DFT results

Q: What does r2SCAN+rVV10 give for NaCuS2 (space group Pnnm)?
A: The volume of the unit cell is 152.9 Å³, the number of atoms in the cell is 8 and the volume per atom is 19.11 Å³.

Q: What does PET-OMAD-S+D3(BJ) (machine-learned potential) give for GeSiN2O (space group Cm)?
A: The volume of the unit cell (20 atoms) is 251.1 Å³.

Q: What does DFT (PBEsol) give for Ti3MoCo8 (space group R3m)?
A: The unit cell volume (hexagonal axes, Z = 3) is 419.4 Å³.

Q: What does r2SCAN meta-GGA give for Sr3As14 (space group P21/c)?
A: The volume of the unit cell (Z = 2) is 920.4 Å³.